DFT results

compound & symmetry & case & method & remark & result \\
\hline
omeiite (OsAs2) & Pnnm & - & r²SCAN with spin–orbit coupling & The undoped crystal's own electrons and holes change the coefficient by 10 μV/K or more up to 10¹⁸ per cm³ at 600 K and up to 10¹⁹ at 900 K, and the second set's often at heavier doping and lower temperature too. Those values, of which some even have their sign reversed, hang on the gap, and on giving electrons and holes the same relaxation time. r2SCAN usually makes a gap too narrow. HSE06 gives these bands a gap of 1.20 eV & thermopower of the undoped material at 600 K assuming DOS-proportional scattering -330 uV/K; thermopower of the undoped material at 900 K assuming DOS-proportional scattering -272 uV/K \\
Au3GeBi & Imma & - & r2SCAN & - & magnitude of e²qQ/h at the Bi site 37.3 MHz; highest nuclear quadrupole resonance frequency of bismuth 6.19 MHz \\
cubic TiSrO₃ & Pm3̄m & iron-on-strontium substitution (Fe_{Sr}), at the chemical potential limit most favorable to the defect & r²SCAN with HSE06 band edges & The perfect crystal gains by a distortion that a defect or a carrier set off in another calculation, so it is probably unstable at 0 K, and these numbers are for the undistorted form & formation energy at the VBM for charge state 0 1.45 eV; formation energy at the VBM for charge state -1 4.59 eV \\
Ca2CuZn2P3 & P63/mmc & Cu on Zn's site, in the growth that favours it most & r²SCAN with HSE06 band edges & further charges may be stable & formation energy at the VBM for charge state -1 -0.02 eV \\